With AMSET (on r2SCAN's bands), we obtain for Al$_2$BeGeN$_4$ (Pmn2$_1$, orthorhombic) (wavelength: 193, thickness: 2000, diameter: 80, bias: 5, gap: HSE06, bands: semilocal) an electron mobility in the photodiode of 810.8 cm²/(V s) and a hole drift mobility in the photodiode of 82.9 cm²/(V s).